## Sr2Pd3 [Immm]
MACE-MPA-0 (machine-learned potential) results
conventional cell volume: 242.8 Å³
number of atoms in the cell: 10

## La4TeS3 [P63/mmc]
r2SCAN+rVV10 results
cell volume V: 436.6 Å³
number of formula units Z: 2